Computed values

crystal  space group  method  remark  magnetic moment [μB/formula unit]
DyMg$_2$Rh$_3$  I4/mmm, tetragonal  r2SCAN  4f moments left out  0.00
Ta$_2$W$_2$Co  I4/mmm, tetragonal  optB88-vdW  not the ground state  0.43
K$_2$HgZn$_2$SnTe$_6$  C2/c, monoclinic  r²SCAN+rVV10  -  0.00
KNaO  P-1  r2SCAN  -  0.00
FrCsSn2I6  Fm-3m  r²SCAN+rVV10  -  0.00
LiYbSb  F$\bar{4}$3m, cubic  r2SCAN  -  0.00
Zn3(OH)2Se2  Fdd2  r²SCAN+rVV10  -  0.00
Ca$_5$Si$_3$  I4/mcm, tetragonal  r2SCAN  -  0.00